DFT results

Crystal	Space group	Method	Result
Cr3 Sn1	Pm-3n	AM05	volume of the conventional unit cell 105.3 Å³; number of atoms in the cell 8
L12 Pd$_{3}$Au	-	PET-OMat-S (machine-learned potential)	volume of the conventional unit cell 63.70 Å³; number of atoms in the cell 4
Pd2 Pt1 S5 Te1	Cm	r2SCAN+D3(BJ)	volume of the conventional unit cell 344.1 Å³; number of formula units Z 2
Al1 Bi2 Sb1 Te6	Pm	DFT-LDA	volume of the conventional unit cell 309.4 Å³; number of formula units Z 1